Simulation summary

Calculations on BF₉Sn₃ (P2₁/c, monoclinic) with r²SCAN+rVV10 yield a main component Vzz of the EFG tensor at B of -0.28 ×10²¹ V/m², an asymmetry parameter η of the B EFG tensor of 0.27, a B quadrupolar coupling constant CQ (absolute value) of 0.272 MHz and a highest NQR transition frequency for B of 0.138 MHz.

With r2SCAN, we obtain for F₅Fr₂ORbZr (I4mm, tetragonal) a main component Vzz of the EFG tensor at Zr of -10.7 ×10²¹ V/m², an asymmetry parameter η of the Zr EFG tensor of 0.00, a Zr quadrupolar coupling constant CQ (absolute value) of 45.4 MHz, a highest NQR transition frequency for Zr of 13.6 MHz, a main component Vzz of the EFG tensor at O of -4.79 ×10²¹ V/m² and an asymmetry parameter η of the O EFG tensor of 0.00.

Calculations on Cl₃INV (P-1, triclinic) with r²SCAN+D3(BJ) yield a formation energy per atom of -0.89 eV/atom.

Calculations on the potassium chloride (110)/platinum(001) interface with r²SCAN+rVV10 (remark: this method failed a lab check: a work of adhesion's change between two substrates) yield a work of separation W_sep of 0.64 J/m^2, a work of adhesion (capped at twice the metal surface energy) of 0.64 J/m^2 and a wetting angle of 138 °.

With r2SCAN, we obtain for intermetallic YSc₂In₉ (P4/mmm, tetragonal) an ωp of 5.71 eV, an rms band velocity at the Fermi level of 7.68 ×10⁵ m/s, a ρ0λ product of 12.7 ×10⁻¹⁶ Ω m², a plasma frequency along the direction where it is lowest of 5.69 eV, a maximum plasma frequency of 5.76 eV and a ρλ product along the best axis of 12.7 ×10⁻¹⁶ Ω m².

Calculations on thallium indium neptunium chloride (TlIn₂NpCl₆) (C2/m, monoclinic) with r²SCAN+U yield a calculated smallest direct gap of 2.40 eV and a calculated SOC-corrected band gap of 2.03 eV.

With HSE06, we obtain for chalcopyrite CuInTe₂ a calculated smallest direct gap of 1.04 eV. Measurements on it find a band gap of 0.95 eV (chalcopyrite, 298 K).

With r²SCAN+rVV10, we obtain for P63/mmc Co(10-11) on I4/mcm V5Si3(100) a work of separation W_sep of 4.76 J/m^2, a minimum interfacial distance of 2.24 angstrom and a contact potential difference Φ(Co) − Φ(V₅Si₃) of 1.12 eV.